r2SCAN with HSE06 band edges gives F replacing O in YAlO₃ (space group Pnma) (on the 8d position, fractional coordinates 0.21, 0.54, 0.71) a number of singly occupied orbitals in the +1 charge state of 0.00, a number of singly occupied orbitals in the 0 charge state of 1 and a number of singly occupied orbitals in the -1 charge state of 0.00.
r2SCAN+rVV10 gives C₃₅H₃₀BrFN₄O₄ (space group P1) an average volume per atom of 10.1 Å³/atom.
r2SCAN+U predicts that V₃O₄F₂ (space group C2/m) has an E_form of -2.70 eV per atom.
r2SCAN+rVV10 with HSE06 band edges gives Nb replacing Sn in 2H-SnS₂ (space group P3̄m1) a (+/0) defect level above the top of the valence band of 1.37 eV, a (+/0) defect level below the bottom of the conduction band of 0.94 eV, a (0/-) defect level above the top of the valence band of 2.04 eV and a (0/-) defect level below the bottom of the conduction band of 0.28 eV.
HSE predicts that Zn₄AuP₇ (space group P1) (dopants on nearby sites) (remark: doubtful: it includes the strain energy of another functional's geometry) has a pair interaction energy (negative = attractive) of -0.574 eV.
r²SCAN gives ScTiSn (space group P4/nmm) an average volume per atom of 21.6 Å³/atom.
r²SCAN gives NiPd₅Te (space group P4/mmm) a total magnetic moment per atom of 0.00 μ_B/atom.
r²SCAN predicts that SrMg₂Ag₂ (space group I4/mmm) has an E_form of -0.17 eV per atom.
r2SCAN+U gives Ba₂MgMo₄O₁₀(SeO₃)₄ (space group P1) a single-crystal elastic constant C11 of 70.2 GPa, a single-crystal elastic constant C12 of 30.9 GPa, a single-crystal elastic constant C13 of 41.1 GPa, a single-crystal elastic constant C22 of 53.3 GPa, a single-crystal elastic constant C23 of 38.6 GPa and a single-crystal elastic constant C33 of 139 GPa.
HSE gives GdNi₇O₁₂ (space group Im3̄) a computed band gap in one spin channel of 3.10 eV.
r2SCAN+rVV10 shifted to the HSE06 gap predicts that CaMgAsI (space group R-3m) has a computed offset of the absorption onset above the band gap of 0.93 eV, an optical absorption edge at 10 μm⁻¹ (direct transitions only) of 3.80 eV, a coefficient of direct absorption for 589 nm light of 0.00 per μm and a η_max of an ideal 0.5 μm thick solar cell (direct transitions only) of 1.1 %.
optB88-vdW predicts that a neutral C-site vacancy in TaNbCN (space group P6₃mc) (32-atom supercell) has a D(E) averaged from about 0.4 eV below to about 0.4 eV above EF of 0.328 states/eV per atom.
HSE gives YSeO (space group Cmce) an average volume per atom of 17.9 Å³/atom.
r2SCAN+rVV10 with HSE06 band edges predicts that F replacing S in PtP₂S₆ (space group C2) (Wyckoff position 4c at (0.24, -0.0, 0.76), growth conditions giving the defect its lowest formation energy) has a formation energy with the Fermi level at midgap of 1.05 eV.
r²SCAN predicts that Fr₂ZnF₄ (space group I4/mmm) has a computed minimum direct band gap of 5.94 eV, a computed SOC-corrected band gap of 4.94 eV and a computed Eg^dir (with SOC) of 5.65 eV.
r2SCAN+rVV10 predicts that CuC₄ONH₇Cl (space group C2/m) has a compression modulus of 14 GPa.
r²SCAN predicts that YScPTe (space group R3m) has a computed SOC-corrected band gap of 0.00 eV.
OFR2 predicts that ordered Ba₀.₅Sr₀.₅Sc₂O₄ (space group F4̄3m) has an average volume per atom of 14.5 Å³/atom.
r2SCAN+rVV10 shifted to the HSE06 gap gives Rb₂SiCl₆ (space group Fm3̄m) a long-wavelength index of refraction of 1.72, an ion-clamped dielectric constant of 2.97, a real refractive index (589 nm) of 1.74, a Vd of 50, an optical absorption edge at 1 μm⁻¹ (direct transitions only) of 5.07 eV and a computed offset of the absorption onset above the band gap of 0.64 eV.
r²SCAN gives CdAlSbSe (space group R3m) a powder d_eff of 51.1 pm/V, a maximum SHG coefficient d for parallel pump and harmonic polarizations of 75.6 pm/V and a Miller δ of 0.140 pm/V.
r2SCAN+U predicts that rhombohedral perovskite LaCoO₃ has a mean atoms-in-molecules (AIM) basin volume for La of 16.7 Å³, a mean atoms-in-molecules (AIM) basin volume for Co of 7.0 Å³ and a mean atoms-in-molecules (AIM) basin volume for O of 10.7 Å³.
r2SCAN+rVV10 and r2SCAN predicts that InAlAs2 (space group R3m) has a position of the strongest Raman peak of 57 cm⁻¹, an area % of the strongest Raman peak of 30, a scattering efficiency of the strongest Raman line of 1400 ×10⁻⁹ per cm per sr, a spectrally integrated Raman efficiency (all bands) of 4800 ×10⁻⁹ per cm per sr and an average electronic contribution to the dielectric constant of 9.81.
r2SCAN with HSE06 band edges gives interstitial Zn in NaAgZnF4 (space group Imma) (in the growth that favours it most) a formation energy at the VBM for charge state 0 of 4.89 eV.
r2SCAN+rVV10 predicts that NaIn₃Se₃ (space group Pnnm) has a volumetric mass density of 5.37 g/cm3, a formation energy ΔEcp relative to the most competing phases of 4 meV/atom and a cohesive energy Ec of 3.21 eV per atom.